Calculated properties

| compound | symmetry | case | functional | remark | result |
|---|---|---|---|---|---|
| Cu3AsSe4 | I-42m, #121 | dilute Mg solute | DFT-r2SCAN | it replaces As | solution energy referenced to the solute chemical potential at saturation 0.43 eV; ΔV 0.3 Å³ per solute atom |
| WC-type niobium nitride | - | dilute lanthanum on the niobium site (La_Nb) | DFT-r2SCAN | - | solution energy referenced to the solute chemical potential at saturation 4.59 eV; ΔV 11.4 Å³ per solute atom |
| Co-Cu-Al compound CoCu2Al7 | P4/mnc, #128 | dilute Ru solute | DFT-r2SCAN | it replaces Co | solution energy referenced to the solute chemical potential at saturation 0.06 eV; ΔV 7.8 Å³ per solute atom |
| Fe-Pt compound Fe4Pt | I4/m, #87 | dilute Al solute | DFT-r2SCAN | it replaces Fe | solution energy referenced to the solute chemical potential at saturation 0.89 eV; ΔV 1.0 Å³ per solute atom; impurity magnetic moment -0.1 μB |